{"formula": "UCo2Ge2", "sg": "I4/mmm", "xc": "GGA-PBEsol", "spin polarization around the Fermi energy [%]": 68.05}
{"formula": "CaLa2RhO6", "sg": "R-3", "case": "-2.25% biaxial strain in the (0001) plane, other dimensions held", "xc": "r²SCAN", "spin polarization around the Fermi energy [%]": -99.55, "maximum local spin moment [Bohr magnetons]": 0.565, "mean biaxial stress (tension positive) [GPa]": -8.394}
{"formula": "Ag3PdNi", "sg": "P2/m", "case": "at 8 gigapascals", "xc": "HSE", "remark": "doubtful", "spin polarization around the Fermi energy [%]": 0.21, "maximum local spin moment [Bohr magnetons]": 0.995}
{"formula": "La2Rh4CoBi3", "sg": "P-4m2", "xc": "HISS", "remark": "doubtful", "spin polarization around the Fermi energy [%]": 9.11}
{"formula": "Mn6Ga5Al(010) surface", "sg": "Cmmm", "case": "17.1 Å thick film", "xc": "r²SCAN", "remark": "doubtful", "spin polarization around the Fermi energy [%]": -27.59}
{"formula": "GdTe2", "sg": "P4/nmm", "case": "+2% [001] uniaxial strain, lateral dimensions fixed", "xc": "GGA-PBEsol", "spin polarization around the Fermi energy [%]": -81.69, "maximum local spin moment [Bohr magnetons]": 6.721, "total energy per atom referenced to zero strain [meV/atom]": 3.603, "tension-positive uniaxial stress [GPa]": 1.991}
{"formula": "Zr2CrN3", "sg": "Immm", "case": "(010) surface, 9.0 Å film", "xc": "r2SCAN+rVV10", "remark": "doubtful", "spin polarization around the Fermi energy [%]": -10.01}